Computed values

Formula; Space group; System; Method; Remark; Work function [eV]
PbBi; No. 123; (1 1 0) surface, 7.5 Å film; PBE; -; 3.91
ScTaC2; R-3m; (11-20) surface, 4.8 Å film; r²SCAN+SOC; -; 3.88
Fe₃CoPtNi; No. 38; (0 1 0) surface, 7.4 Å film; r2SCAN; -; 4.65
BiSbTe₃; -; Sb_Te⁰ defect (next to 4 Bi and 2 Sb) in a sheet, 20-atom cell; PBE; -; 4.98
YbPd; No. 221; (1 1 0) surface; r²SCAN+rVV10; -; 3.24
CePa3; Pm-3m; (111) surface; PBE; -; 3.22
BaCu₄As₂; No. 166; (101̄4) surface; r2SCAN; -; 3.49
NiFe; No. 12; (1 0 0) surface, 16.4 Å film; PBE; -; 4.88
TiW3Al2C2; P3m1; (11-20) surface, 7.5 Å film; PBE; -; 3.68
TaW₂Mo₂; No. 42; (0 1 0) surface, 4.5 Å film; PBE; -; 4.55
W3Mo; Cmmm; (010) surface, 4.5 Å film; PBE; -; 4.53
ReIr₂; No. 139; (1 0 3) surface; PBE; -; 5.32
LaIrGe₃; No. 107; (1 0 0) surface, 4.5 Å film; PBE; -; 4.21
Cs2SnI6; Fm-3m; (111) surface, 13.9 Å film; LDA; -; 5.83
niobium diselenide (NbSe₂); No. 194; two-dimensional crystal, 4 layers; LDA; doubtful; 5.84
Ti₃Pt; No. 221; (2 2 1) surface; r2SCAN; -; 3.62